Computed values

Compound, Space group, System, Functional, Remark, Result
amorphous Al28.57Mg14.29O57.14, -, carbon incorporated on the oxygen site (C_O), HSE06 hybrid DFT, this method missed its lab check; a learned potential made the glass; often inside a band, "std. dev. over sites, vertical level vs. VBM, -1 → -2 0.42 eV"
SrCa2O3, P-3m1, at 600 K, r2SCAN meta-GGA, -, size of cubic forces relative to harmonic forces in per cent for classical thermal motion 21; 100 × τ_4ph⁻¹/τ_total⁻¹ for heat-carrying modes 12; 100 × κ_C/(κ_P + κ_C) 8
TiPt8, I4/mmm, -, HSE06 hybrid DFT, -, min. optical phonon freq. at Γ (imag. as negative) 95.38 cm^-1
amorphous 29In2O3-46.5ZnO-24.5SnO2 (mol%), -, -, r2SCAN+rVV10, a learned potential made the glass; this method failed its lab check; its conductivities tend to be low, κ at 300 K in the Allen-Feldman model 0.792 W/(m·K); thermal diffusivity (300 K) 0.307 mm²/s